## tetragonal BeLi2SiO4 (I-4, tetragonal)
r2SCAN meta-GGA results
cell volume: 140.6 Å³
number of formula units Z: 2

## tetragonal platinum nickel palladium silicide (Pt4Ni3PdSi4) (I-42m, tetragonal)
r2SCAN meta-GGA results
cell volume (Z = 2): 315.3 Å³

## MgMnPt2N (P4/mmm)
DFT (PBEsol) results
remark: not the ground state
cell volume: 67.85 Å³
number of atoms in the cell: 5

## rhombohedral In3B4P4As3 (R3m, rhombohedral)
DFT (PBEsol) results
cell volume (hexagonal axes): 718.3 Å³
number of formula units Z: 3

## monoclinic manganese ruthenium bromide (MnRuBr5) (C2/m, monoclinic)
r2SCAN+U+rVV10 results
cell volume: 749.6 Å³
number of formula units Z: 4

## rhombohedral ordered Cd0.5Zn0.5SnO3 (R3, rhombohedral)
MACE-MPA-0 (machine-learned potential) results
cell volume (hexagonal axes): 379.7 Å³
number of atoms in the cell: 30
volume per atom: 12.66 Å³

## tetragonal copper palladium phosphide (CuPdP) (P4/nmm, tetragonal)
DFT (PBEsol) results
cell volume (6 atoms): 79.66 Å³
volume per atom: 13.28 Å³

## orthorhombic Th2SbON (Cmme, orthorhombic)
HSE06 hybrid DFT results
cell volume (20 atoms): 420.0 Å³